| Compound | Symmetry | Method | Remark | Result |
|---|---|---|---|---|
| Li3FeH7 | P1 | r2SCAN | - | unit cell volume (Z = 1) 74.91 Å³ |
| Ge2TaO6 | Pc | r2SCAN | - | unit cell volume (72 atoms) 1038 Å³ |
| ordered MgSe0.5Te0.5 | R3m | SevenNet-l3i5 (machine-learned potential) | - | unit cell volume (hexagonal axes) 366.8 Å³; number of atoms in the cell 12; volume per atom 30.57 Å³ |
| BaPdHgIn intermetallic | R3m | LDA | - | unit cell volume (hexagonal axes, Z = 3) 320.4 Å³ |
| Li2TcSi3 | P63/mmc | r2SCAN | - | unit cell volume 175.9 Å³; number of atoms in the cell 12 |
| CaCu5-type ThFe5 | - | r2SCAN | - | unit cell volume 91.44 Å³; number of formula units Z 1 |
| francium hafnium hydride (Fr2HfH6) | P-3m1 | r2SCAN | - | unit cell volume 186.8 Å³; number of formula units Z 1 |
| H4MnSb3NS6 | R3 | HSE06 | - | unit cell volume (hexagonal axes, Z = 3) 912.4 Å³ |
| MgZn4O5 | C2/m | r2SCAN | - | unit cell volume 192.7 Å³; number of formula units Z 2; volume per atom 9.635 Å³ |
| AlSiTe | R-3m | r2SCAN+rVV10 | - | unit cell volume (hexagonal axes) 488.3 Å³; number of atoms in the cell 18 |
| indium selenide (InSe) | C2/m | r2SCAN+rVV10 | doubtful: it relaxed to a cell whose proportions differ from the given one's by over 8% | unit cell volume (Z = 4) 213.1 Å³; volume per atom 26.64 Å³ |
| Ag2HgSiSeS3 | Cm | HSE06 | - | unit cell volume 374.2 Å³; number of atoms in the cell 16 |